Computed values

r2SCAN predicts that Sn substituting for In in Mg2CuInSe4 (Cm) (1 in 6) has a substitutional energy of 1.29 eV.
r2SCAN + SOC predicts that monoclinic Sb2S3 (C2/m, monoclinic) (remark: The undoped crystal's own electrons and holes change the coefficient by 10 μV/K or more up to 10¹⁸ per cm³ at 900 K, and the second set's often at heavier doping and lower temperature too. Those values hang on the gap, and on giving electrons and holes the same relaxation time. r2SCAN usually makes a gap too narrow. HSE06 gives these bands a gap of 1.69 eV) has a σ/τ in the direction of maximum conductivity at zero doping and T = 900 K of 0.0056 ×10¹⁸ per Ω m s, an undoped electrical conductivity normalised by relaxation time τ (second principal axis, 900 K) of 0.0031 ×10¹⁸ per Ω m s and an undoped electrical conductivity over relaxation time along the third principal axis at 900 K of 0.0027 ×10¹⁸ per Ω m s.
r2SCAN gives FeUSe3 (Cmcm) an effective mass of electrons along the crystallographic b axis of 8.1 m0, a conduction-band effective mass along a of 10 m0 and an electron effective mass along c of 11 m0.
r2SCAN gives orthorhombic ScTaC (Pmmn, orthorhombic) an interband imaginary permittivity ε″ at 0.5 eV of 27, an interband imaginary permittivity ε″ at 0.75 eV of 28, an interband imaginary permittivity ε″ at 1 eV of 33, an interband imaginary permittivity ε″ at 1.25 eV of 27, an interband imaginary permittivity ε″ at 1.5 eV of 24 and an interband imaginary permittivity ε″ at 2 eV of 15.
r2SCAN predicts that orthorhombic Nb2V2CoNi (Amm2, orthorhombic) has a C44 of 71.2 GPa, a C55 of 77.4 GPa and a C66 of 80.3 GPa.
r2SCAN+rVV10 gives Zn3AuGaS5 (P1) a cell volume per atom of 20.0 A^3/atom.
r2SCAN+rVV10 gives Fm-3m Ni(100) on Pnma Sr3SiO(010) (remark: this method failed a lab check: work of separation) a work of separation per unit area of 1.60 J/m².
r2SCAN gives LaRh2Sn (Pmmn) a 450 nm reflectance of 49 %, a 550 nm reflectance of 51 %, a 633 nm reflectance of 56 % and a 650 nm reflectance of 57 %.
PBEsol predicts that Co2AlSi (Fm-3m) (no spin) has an average DOS within approximately ±0.4 eV of the Fermi level of 0.765 states/eV per atom and an energy difference ΔE relative to the calculation started from ferromagnetic (FM) order of 31.16 meV per Co atom.
TASK gives neutral oxygen at an interstitial site in hexagonal ScHfPd4Ga2 (P-6m2, hexagonal) (32-site supercell) an average DOS within approximately ±0.4 eV of the Fermi level of 0.444 states/eV per atom.
r2SCAN+D3(BJ)-ATM gives the (11-20) rhombohedral MgCdS2 surface (R3m, rhombohedral) (4.1 Å thick film) a calculated minimum vertical band gap of 3.146 eV.
r2SCAN gives cubic Dy6Zn23 (Fm-3m, cubic) a 450 nm reflectance of 58 %, a 550 nm reflectance of 59 %, a 633 nm reflectance of 60 % and a 650 nm reflectance of 60 %.
r2SCAN gives tetragonal Pd4Pt4Au (I4/mmm, tetragonal) an average interband ε₂ between 800 and 2500 nm of 51.
HSE06+D3 gives a sheet of In3GaTe2Se2 (Pm) (1 layer) (remark: doubtful) a surface IP of 6.09 eV.
r2SCAN predicts that orthorhombic Ca2NiPtP2 (Pmc21, orthorhombic) has a principal component of the electric field gradient at the nickel site of -4.02 ×10²¹ V/m², a nickel electric field gradient (EFG) asymmetry parameter of 0.63, a Ni quadrupolar coupling constant CQ (absolute value) of 15.7 MHz and a highest zero-field quadrupole resonance frequency of the Ni nuclei of 8.37 MHz.
r2SCAN+U+rVV10 shifted to the HSE06 gap gives CsNiBr3 (P63/mmc) a no(589 nm) of 1.93 and an index of refraction along c at a wavelength of 589 nm of 1.96.
r2SCAN gives Ba2Ag4AuGa3 (P-4m2) an unscreened intraband plasma energy of 4.09 eV, a smallest eigenvalue of the unscreened plasma frequency tensor of 3.10 eV, a lowest plasmon excitation energy of 8.30 eV, a plasmonic figure of merit −ε′/ε″ at 633 nm of 0.66, a solar absorptance of an opaque sample of 33 % and a VLT (10 nm film) of 31 %.
r2SCAN gives the (170) orthorhombic CeRh2Si surface (Cmcm, orthorhombic) a work function Φ of 3.71 eV.
r2SCAN predicts that orthorhombic HgBePO4 (Pna21, orthorhombic) has a Hg 5d orbital occupancy per atom of 9.9, a normalized first moment of the occupied Hg 5d projected density of states about EF of -5.99 eV, a P 3p orbital occupancy per atom of 1.1, a normalized first moment of the occupied P 3p projected density of states about EF of -6.52 eV, an O 2p orbital occupancy per atom of 5.0 and a normalized first moment of the occupied O 2p projected density of states about EF of -4.16 eV.
r2SCAN+rVV10 with HSE06 band edges gives P42/mnm MgF2(100) on Pm-3m BaSnO3(100) a barrier height for holes going from MgF2 to BaSnO3 of -3.26 eV and a barrier height for electrons going from BaSnO3 to MgF2 of 3.79 eV.
r2SCAN+U predicts that tetragonal ZnMn2O4 (I41/amd, tetragonal) (at 300 kelvin) has a force from third-order IFCs as % of that from second-order IFCs at classical thermal displacements of 17, a Γ_4ph as a percentage of Γ_total for heat-carrying phonons of 5 and an off-diagonal contribution to lattice thermal conductivity in percent of 3.
r2SCAN gives tetragonal Zr5Sn2Si (I4/mcm, tetragonal) a cell volume per atom of 21.2 A^3/atom.
r2SCAN+rVV10 predicts that Cs3BaCd2Cl9 (P-3m1) has a principal component of the electric field gradient at the barium site of -5.89 ×10²¹ V/m², a barium electric field gradient (EFG) asymmetry parameter of 0.00, a Ba quadrupolar coupling constant CQ (absolute value) of 33.6 MHz, a highest zero-field quadrupole resonance frequency of the Ba nuclei of 16.8 MHz, a principal component of the electric field gradient at the cadmium site of 0.41 ×10²¹ V/m² and a cadmium electric field gradient (EFG) asymmetry parameter of 0.00.
r2SCAN+U predicts that CeAc2CoO6 (P21/c) has a hole effective mass along the b axis of 1.2 m0, an effective hole mass parallel to a of 2.1 m0 and a hole effective mass mh* normal to the (001) plane of 4.2 m0.
r2SCAN+rVV10 gives MgP3Te (P21) a formation energy of -0.37 eV/atom.
r2SCAN predicts that tetragonal Y2ZrCu (P4/mmm, tetragonal) (remark: metallic, and in good metals electrons carry most of the heat) has a B/G ratio of 1.95, a longitudinal wave velocity of 4.38 km s⁻¹, a shear sound velocity of 2.42 km s⁻¹, a mean sound velocity vm of 2.69 km s⁻¹, a Debye temp. of 278 K and a theoretical minimum κL of 0.61 W/(m·K).
PBEsol predicts that monoclinic RuAu5 (C2/m, monoclinic) has an average DOS within approximately ±0.2 eV of the Fermi level of 0.569 states/eV per atom.
r2SCAN gives hexagonal BaCrS3 (P63/mmc, hexagonal) a largest sphere-integrated spin magnetisation of 2.22 μ_B.
PBEsol gives hcp Tc (P63/mmc) a C33 of 596 GPa, a C44 of 137 GPa and a C66 of 140 GPa.
r2SCAN gives rhombohedral Sr7ZrSi6O21 (R-3, rhombohedral) a C11 of 156 GPa, a C12 of 56.6 GPa, a C13 of 65.3 GPa, a C33 of 118 GPa, a C44 of 45.3 GPa and a C14 of -6.9 GPa.
r2SCAN+rVV10 gives monoclinic SrCa2LaSe4 (P2/m, monoclinic) a C44 of 48.0 GPa, a C55 of 46.4 GPa, a C66 of 36.9 GPa, a C15 of -15.2 GPa, a C25 of 16.6 GPa and a C35 of 0.2 GPa.
r2SCAN gives orthorhombic ZrRu6Ga5 (Cmmm, orthorhombic) a saturation magnetisation μ_0M_s of 0.018 T and a spin polarization at the Fermi level of -5 %.